Pb5BeS3Se3 [P3m1], on the lattice of Hg5BeS3Se3
functional: PBE0
computed E$_{g}$ (direct): 1.615 eV

AuC3NH5Cl [P21/m]
functional: r2SCAN+rVV10
mean atomic volume: 11.8 Å3/atom